r²SCAN+rVV10 gives niobium iridium germanide (NbIrGe) (space group Pnma, no. 62) a ΔHf of -0.60 eV/atom. DFT-r2SCAN gives spinel MgCr₂S₄ a net magnetic moment μ of 0.86 μB per atom. r²SCAN+rVV10 gives Ag1 Ge1 O3 (space group Pmma, no. 51) a B/G of 1.70, a longitudinal wave velocity of 3.89 km s⁻¹, a transverse speed of sound of 2.23 km s⁻¹, an average sound speed v_avg of 2.48 km s⁻¹, a characteristic Debye temperature Θ of 316 K and a κph,min of 0.85 W/mK. DFT-r2SCAN predicts that the Ir-Ga compound Ir₂Ga₉ (space group P2₁/c, no. 14) has an elastic stiffness constant C46 of -2.4 GPa. r²SCAN+rVV10 gives non-crystalline BN (atomic ratio B:N = 69:31, ρ = 2.935 g/cm³) (remark: a learned potential made the glass) a dielectric constant (electronic part) of 10.3 and a total static dielectric constant of 16.3. r²SCAN+U predicts that magnesium cobalt iron oxide (Mg₁₄CoFeO₁₆) (space group Pmmm, no. 47) has a DOS effective mass md* of the conduction band of 17 mₑ, an effective density of states for electrons at T = 300 K of 1.7e+21 per cm³, an E(next same-spin CB) − E(lowest CB) of 0.84 eV, a valence-band density-of-states effective mass of 16 mₑ, an effective valence band density of states (300 K) of 1.6e+21 per cm³ and a VB1–VB2 splitting in the spin channel of the VBM of 0.88 eV. r²SCAN+D4 predicts that Ge1 Hf2 Te2 (space group P6₃/mmc, no. 194) has a net magnetic moment μ of 0.00 μB per atom. HSE06+SOC gives Sb2 Se3 (space group P2₁/m, no. 11) an electrical conductivity per relaxation time σ/τ of the undoped material at 600 K of 0.053 ×10¹⁸ per Ω m s and an electrical conductivity per relaxation time σ/τ of the undoped material at 900 K of 0.36 ×10¹⁸ per Ω m s. DFT-r2SCAN gives B1 Ba3 O3 P1 (101̄0) (space group P6₃/mmc, no. 194) (terminated by 2 O, with Ba₂B beneath) a surface formation energy of 0.73 J/m2. DFT-r2SCAN gives Al3 Ge2 O14 Sb1 Sr3 (space group P321, no. 150) a vibrational contribution to the free energy at 50 K of 74 meV atom⁻¹, a vibrational contribution to the free energy at 100 K of 73 meV atom⁻¹, a vibrational contribution to the free energy at 200 K of 64 meV atom⁻¹, a vibrational contribution to the free energy at 298 K of 48 meV atom⁻¹, a vibrational contribution to the free energy at 600 K of -35 meV atom⁻¹ and a vibrational contribution to the free energy at 1000 K of -199 meV atom⁻¹. DFT-HSE06 predicts that NiCu2Al (space group I4/mmm) has a lowest Γ-point phonon frequency excluding acoustic modes (imaginary reported as negative) of 146.5 1/cm. DFT-PBEsol predicts that the Pt-Co compound Pt₇Co₄ (space group P1̄, no. 2) has a net magnetic moment μ of 0.90 μB per atom. r²SCAN+rVV10 gives strontium magnesium selenide (SrMgSe₂) (space group R3̄m, no. 166) (at 600 K) a median mean free path of heat-carrying phonons of 5.0 nm, a median group velocity of heat-carrying phonons of 2.2 km s⁻¹ and a median lifetime of heat-carrying phonons of 2.3 ps. DFT-r2SCAN gives pyrite-type RuO₂ an unscreened intraband plasma energy of 2.62 eV, a first (lowest) plasmon energy of 10.99 eV, a plasmonic quality factor −ε1/ε2 at 633 nm of 0.67, a percentage of solar radiation absorbed by an opaque slab of 49 %, a light transmittance τv of a 10 nm layer of 58 % and an absorptive part ε2 of the interband dielectric function averaged from 800 to 2500 nm of 35. In the lab, RuO2 (P42/mnm) shows a plasma energy of 5.22 eV (Drude term of Drude-Lorentz fit, bulk). DFT-HSE06 predicts that the point defect Li_Si in non-crystalline SiN₁.₃₃₃ (mean over sites) (remark: this method missed its lab check in oxides; a learned potential made the glass) has an ε_vert(-2→-3) − E_VBM of 3.67 eV, an EC − Et, vertical transition -2 → -3 of 0.54 eV, an ε_vert(-3→-2) − E_VBM of 1.66 eV and an EC − Et, vertical transition -3 → -2 of 2.50 eV. r²SCAN with HSE06 band edges predicts that the point defect Va_In in ordered In₀.₅Al₀.₅N (space group Pna2₁, no. 33) has an unpaired-spin count for q = +3 of 0.00, an unpaired-spin count for q = +1 of 0.00, an unpaired-spin count for q = 0 of 3, an unpaired-spin count for q = -1 of 2, an unpaired-spin count for q = -2 of 1 and an unpaired-spin count for q = -3 of 0.00. r²SCAN+rVV10 gives C₁₀H₈N₄O₂ (space group P1̄, no. 2) a B/G of 2.21, a longitudinal wave velocity of 3.66 km s⁻¹, a transverse speed of sound of 1.94 km s⁻¹, an average sound speed v_avg of 2.17 km s⁻¹, a characteristic Debye temperature Θ of 302 K and a κph,min of 0.92 W/mK. DFT-r2SCAN gives silver niobium fluoride (AgNbF₆) (space group C2/m, no. 12) a density of 4.02 g/cm3. r²SCAN+rVV10 shifted to the HSE06 gap gives As1 Cd1 I1 Zn1 (space group R3m, no. 160) a calculated onset–gap separation (E_onset − E_gap) of 0.06 eV, an optical absorption edge at 10 μm⁻¹ (direct transitions only) of 2.86 eV, an α_dir(589 nm) of 4.7 per μm and a theoretical maximum power conversion efficiency of a 0.5 μm thick solar cell from direct absorption of 27.3 %. r²SCAN+U predicts that gamma-NiB₄O₇ has a B–O nearest-neighbor distance of 1.43 Å and a Ni–O nearest-neighbor distance of 2.02 Å. DFT-r2SCAN gives PrErCu2O2S2 (space group P4mm) a DOS effective mass md* of the conduction band of 0.38 mₑ, an effective density of states for electrons at T = 300 K of 5.9e+18 per cm³, an energy offset of the second conduction band from the first of 0.60 eV, a hole effective mass mp* of 1.3 mₑ, a valence-band density-of-states effective mass of 2.8 mₑ and an effective valence band density of states (300 K) of 1.2e+20 per cm³. HSEsol predicts that indium zinc rhodium oxide (InZnRhO₄) (space group Imma, no. 74) has a bulk elastic modulus of 188 GPa. r²SCAN+U shifted to the HSE06 gap predicts that rubidium nickel fluoride (Rb₄NiF₆) (space group R3̄c, no. 167) has a RI (long-wavelength limit) of 1.47, an ε_inf of 2.17, a refractive index n (λ = 589 nm) of 1.48, an optical anisotropy Δn in the long-wavelength limit of 0.003, a birefringence (λ = 589 nm) of 0.004 and an Abbe number Vd of 82. DFT-r2SCAN gives the (101) surface of Mg4In2N (space group I41/amd) (ending in Mg over MgN, Mg and In) a work function of 3.41 eV.